First-principles data

Within PBEsol, Ti₃SnN₂ (#194) is found to have a total magnetic moment per formula unit of 0.00 μB.
Within r²SCAN+U, ZnCrF4 (P2/c) is found to have a total magnetic moment per formula unit of 0.00 μB.